First-principles data

In3AlAs2Sb2 (space group No. 156) by r2SCAN => unit-cell volume 242.1 Å³, number of formula units Z 1
SrAgFe2Cl8 (space group No. 12) by r²SCAN+U+rVV10 => unit-cell volume 1300 Å³, number of atoms in the cell 48
ordered Hg0.125Zn0.875InPS (space group No. 1) by HSE06 => unit-cell volume (32 atoms) 749.4 Å³, volume per atom 23.42 Å³
Hf4N (space group No. 65) by MS-PBEl => unit-cell volume 183.4 Å³, number of formula units Z 2